Computed values

hexagonal O<sub>9</sub>Rh<sub>2</sub>Te<sub>3</sub> [P6<sub>3</sub>/m] by r2SCAN => average surface energy of the equilibrium crystal shape 0.62 J/m2, proportion of the equilibrium particle surface occupied by the dominant facet type 45 %, ECS flatness 1, Wulff shape elongation 1.22, sphericity of the equilibrium crystal shape 0.94, energy of formation for a particle 5 nanometres in size -0.882 eV/atom
monoclinic CoLaN<sub>3</sub> [P2<sub>1</sub>/m] by r2SCAN (remark: with most of the surface rearranged) => average surface energy of the equilibrium crystal shape 0.33 J/m2, proportion of the equilibrium particle surface occupied by the dominant facet type 37 %, ECS flatness 1.238, Wulff shape elongation 1.15, sphericity of the equilibrium crystal shape 0.84, energy of formation for a particle 5 nanometres in size -0.371 eV/atom